| crystal | symmetry | functional | cell volume (Z = 4) [Å³] |
|---|---|---|---|
| orthorhombic SiS2 | Ibam | r²SCAN+D3(BJ) | 289.7 |